DFT results

r2SCAN+rVV10 predicts that La₄SnAs₂Te in No. 10 has a normalized first moment of the occupied Sn 5p projected density of states about E_F of -0.88 eV, an As 4s electron count per atom (filled states) of 1.5, a normalized first moment of the occupied As 4s projected density of states about E_F of -10.12 eV, an As 4p electron count per atom (filled states) of 3.8, a normalized first moment of the occupied As 4p projected density of states about E_F of -2.15 eV and a Te 5s electron count per atom (filled states) of 1.6. r2SCAN predicts that ZnInP in No. 166 has a normalized first moment of the occupied P 3p projected density of states about E_F of -3.71 eV. r2SCAN predicts that Cu₃InSe₄ in No. 121 has a normalized first moment of the occupied Se 4p projected density of states about E_F of -3.21 eV. r2SCAN+rVV10 gives BiSb2Te3 in P-3m1 a normalized first moment of the occupied Sb 5p projected density of states about E_F of -3.76 eV, a Te 5s electron count per atom (filled states) of 1.9, a normalized first moment of the occupied Te 5s projected density of states about E_F of -11.65 eV, a Te 5p electron count per atom (filled states) of 4.3 and a normalized first moment of the occupied Te 5p projected density of states about E_F of -3.17 eV. r2SCAN+rVV10 gives Sn₄BiSbTe₂ in No. 10 a normalized first moment of the occupied Bi 6p projected density of states about E_F of -2.75 eV, a Sb 5s electron count per atom (filled states) of 1.6, a normalized first moment of the occupied Sb 5s projected density of states about E_F of -9.21 eV, a Sb 5p electron count per atom (filled states) of 3.4, a normalized first moment of the occupied Sb 5p projected density of states about E_F of -2.85 eV and a Te 5s electron count per atom (filled states) of 1.8. r2SCAN predicts that HfTiInC in No. 164 has a normalized first moment of the occupied In 5p projected density of states about E_F of -2.66 eV, a C 2p electron count per atom (filled states) of 3.3 and a normalized first moment of the occupied C 2p projected density of states about E_F of -3.51 eV. r2SCAN+rVV10 gives Y₆Sb₂As₃Te in No. 12 a normalized first moment of the occupied As 4s projected density of states about E_F of -11.11 eV, an As 4p electron count per atom (filled states) of 4.0, a normalized first moment of the occupied As 4p projected density of states about E_F of -3.03 eV, a Te 5s electron count per atom (filled states) of 1.6, a normalized first moment of the occupied Te 5s projected density of states about E_F of -12.40 eV and a Te 5p electron count per atom (filled states) of 4.6. r2SCAN+rVV10 predicts that La₆Bi₂AsSe₃ in No. 12 has a normalized first moment of the occupied Bi 6p projected density of states about E_F of -2.24 eV, an As 4s electron count per atom (filled states) of 1.5, a normalized first moment of the occupied As 4s projected density of states about E_F of -10.57 eV, an As 4p electron count per atom (filled states) of 3.8, a normalized first moment of the occupied As 4p projected density of states about E_F of -2.63 eV and a Se 4p electron count per atom (filled states) of 4.5. r2SCAN+rVV10 gives RbMnNpS₄ in No. 11 a normalized first moment of the occupied Np 5f projected density of states about E_F of -0.95 eV, a S 3p electron count per atom (filled states) of 4.6 and a normalized first moment of the occupied S 3p projected density of states about E_F of -2.84 eV. r2SCAN+rVV10 gives Y₆Te₃Se₂S in No. 12 a normalized first moment of the occupied Se 4p projected density of states about E_F of -5.26 eV, a S 3p electron count per atom (filled states) of 4.5 and a normalized first moment of the occupied S 3p projected density of states about E_F of -5.78 eV. r2SCAN+rVV10 gives La5SbS4 in I4/mmm a normalized first moment of the occupied Sb 5p projected density of states about E_F of -2.52 eV, a S 3p electron count per atom (filled states) of 4.5 and a normalized first moment of the occupied S 3p projected density of states about E_F of -4.54 eV. r2SCAN+rVV10 predicts that Y₆BiAs₂Te₃ in No. 12 has a normalized first moment of the occupied As 4s projected density of states about E_F of -11.45 eV, an As 4p electron count per atom (filled states) of 3.9, a normalized first moment of the occupied As 4p projected density of states about E_F of -3.40 eV, a Te 5s electron count per atom (filled states) of 1.6, a normalized first moment of the occupied Te 5s projected density of states about E_F of -12.51 eV and a Te 5p electron count per atom (filled states) of 4.6. r2SCAN+rVV10 predicts that Sn3SbAs2 in Fmm2 has a normalized first moment of the occupied Sb 5p projected density of states about E_F of -3.26 eV, an As 4s electron count per atom (filled states) of 1.7, a normalized first moment of the occupied As 4s projected density of states about E_F of -10.80 eV, an As 4p electron count per atom (filled states) of 3.6 and a normalized first moment of the occupied As 4p projected density of states about E_F of -3.12 eV. r2SCAN predicts that YScAsSe in No. 160 has a normalized first moment of the occupied As 4p projected density of states about E_F of -3.19 eV, a Se 4p electron count per atom (filled states) of 4.7 and a normalized first moment of the occupied Se 4p projected density of states about E_F of -4.24 eV. r2SCAN+rVV10 gives CrSnTe₄ in No. 74 a normalized first moment of the occupied Te 5s projected density of states about E_F of -10.88 eV, a Te 5p electron count per atom (filled states) of 4.3 and a normalized first moment of the occupied Te 5p projected density of states about E_F of -2.37 eV. r2SCAN gives Y₆C₃TeS₂ in No. 12 a normalized first moment of the occupied Te 5p projected density of states about E_F of -3.12 eV, a S 3p electron count per atom (filled states) of 4.8 and a normalized first moment of the occupied S 3p projected density of states about E_F of -3.63 eV. r2SCAN predicts that Zr4InC2P in P-6m2 has a normalized first moment of the occupied C 2p projected density of states about E_F of -2.96 eV, a P 3p electron count per atom (filled states) of 3.8 and a normalized first moment of the occupied P 3p projected density of states about E_F of -2.84 eV. r2SCAN+rVV10 predicts that Rb₄NaCe₃Se₈ in No. 166 has a normalized first moment of the occupied Se 4p projected density of states about E_F of -1.91 eV. r2SCAN+rVV10 predicts that Pb2AsI in R-3m has a normalized first moment of the occupied As 4p projected density of states about E_F of -2.79 eV, an I 5p electron count per atom (filled states) of 5.2 and a normalized first moment of the occupied I 5p projected density of states about E_F of -3.48 eV. r2SCAN+rVV10 gives Ce₂Pb₃Bi₃ in No. 47 a normalized first moment of the occupied Pb 6p projected density of states about E_F of -2.60 eV, a Bi 6s electron count per atom (filled states) of 1.7, a normalized first moment of the occupied Bi 6s projected density of states about E_F of -10.93 eV, a Bi 6p electron count per atom (filled states) of 3.2 and a normalized first moment of the occupied Bi 6p projected density of states about E_F of -2.63 eV.